Calculated properties

Calculations on Zr2Rh4Zn3 (C2/m) with DFT (r2SCAN) yield a Drude plasma frequency of 3.81 eV, a root mean square (RMS) electron velocity on the Fermi surface of 4.51 ×10⁵ m/s, a resistivity–mean free path product (ρλ) of 16.5 ×10⁻¹⁶ Ω m², an ω_p,min of 3.60 eV, a maximum plasma frequency of 4.16 eV and a ρλ product along the best axis of 14.5 ×10⁻¹⁶ Ω m².

With r²SCAN+U and HSE06, we obtain for Mg2MnO4 (P4122) an elastic constant C11 of 292 GPa, an elastic constant C12 of 80.5 GPa, an elastic constant C13 of 133 GPa, an elastic constant C33 of 221 GPa, an elastic constant C44 of 108 GPa and an elastic constant C66 of 56.4 GPa.